First-principles data

| crystal | symmetry | case | method | remark | result |
|---|---|---|---|---|---|
| Ca2Cu5Zn5 | Pmmm | - | r2SCAN meta-GGA | - | colour CIELAB (L*) 91; colour CIELAB (a*) -4; colour CIELAB (b*) 19; colour CIELAB (C*) 20 |
| Al5MoO9 | P-3 | - | r2SCAN meta-GGA | - | mass that the first step takes up as Ni 11.7 % |
| CsTiON | Pca21 | - | r2SCAN meta-GGA | - | electrons per atom (filled shells, N 2p) 4.2; band centre from the valence band top (filled shells, N 2p) -1.78 eV |
| RbK2Br3 | Immm | - | r2SCAN+rVV10 | - | electron density of states mass 0.38 m_e; effective density of conduction states at 300 K 5.9e+18 per cm³; distance to the next conduction band 1.93 eV; hole mass 3.1 m_e; hole density of states mass 5.2 m_e; effective density of valence states at 300 K 3e+20 per cm³ |
| C18H9N5 | P-1 | - | r2SCAN+rVV10 | - | nearest neighbours (H–N) 1.01 Å; nearest neighbours (C–H) 1.08 Å; nearest neighbours (C–N) 1.16 Å; nearest neighbours (C–C) 1.38 Å |
| C17H14FeO3 | P-1 | - | r2SCAN+rVV10 | - | formation energy -0.14 eV/atom |
| LaNpO2Te | Cmcm | - | r2SCAN meta-GGA | - | nearest neighbours (Np–O) 2.33 Å; nearest neighbours (La–O) 2.41 Å; nearest neighbours (La–Te) 3.49 Å |
| CaPdO3 | P63mc | - | MACE-MPA-0 (machine-learned potential) | - | formation energy -1.45 eV/atom |
| Mn3Am2Sb4S12 | C2/m | - | r2SCAN meta-GGA | - | nearest neighbours (Mn–S) 2.41 Å; nearest neighbours (Sb–S) 2.47 Å; nearest neighbours (Am–S) 2.89 Å |
| CoIn2Te4 | I-42m | - | r2SCAN+rVV10 | - | mean spins with what they induce (Co) 3 μB |
| YLuCl2Br4 | C2 | +0.75% biaxial strain in the (001) plane | HSE06+D3 | - | volume 35.4 Å³/atom |
| Sr2Cd3O5 | Immm | - | HSE06 hybrid DFT | doubtful | computed smallest direct gap 2.057 eV |
| bulk 2H-WS2 | - | interstitial sodium (Na_i) diffusion, 1+ charge state | HSE06 hybrid DFT | r2SCAN's barrier changed by -0.16 eV from the smaller supercell to the larger, so it may not be converged in the cell's size | migration barrier (within the (0 0 1) plane) 1.16 eV |
| Zr6C5 | C2/m | Ge_C defect (site 1 of 3), 1 in 15 | r2SCAN+SOC | doubtful: it includes the strain energy of another functional's geometry | substitution energy 2.79 eV |
| LaCuAs | P63/mmc | - | WC | - | density of states within about 0.2 eV of the Fermi level 0.793 states/eV per atom |
| non-crystalline Se-Ge-S (19 at.% Ge and 8 at.% S, balance Se) | - | - | r2SCAN+rVV10 | a learned potential made the glass | density 4.010 g/cm³; Young's modulus 12.768 GPa; mean coordination 2.377; mean bond length 2.353 Å; formation energy -0.089 eV/atom |